Simulation summary

According to r2SCAN+U, at the ground state's structure, GdK3Br6 [P21/c, No. 14] has an estimated energy of the trivalent cerium 5d state below the bottom of the conduction band of 0.93 eV. At the PBEsol, at the ground state's structure level, Li10BaLa4Al4SiO20 [Cm] shows an estimated energy of the trivalent cerium 5d state below the bottom of the conduction band of 0.78 eV. At the r2SCAN+U, at the ground state's structure level, Sr3SiO5 [P4/ncc] (site: Sr1) shows an estimated energy of the trivalent cerium 5d state below the bottom of the conduction band of 1.39 eV. At the r2SCAN+U, at the ground state's structure level, CaAl2SiO6 [P21/c] shows an estimated energy of the trivalent cerium 5d state below the bottom of the conduction band of 1.09 eV. According to PBEsol, at the ground state's structure, GdKS2 [R-3m, No. 166] has an estimated energy of the trivalent cerium 5d state below the bottom of the conduction band of 0.23 eV. According to r2SCAN+U, at the ground state's structure, YNaCs2Br6 [I4/m, No. 87] has an estimated energy of the trivalent cerium 5d state below the bottom of the conduction band of 1.13 eV. According to PBEsol, at the ground state's structure, AlLaSrBaS5 [Ima2, No. 46] has an estimated energy of the trivalent cerium 5d state below the bottom of the conduction band of 0.55 eV.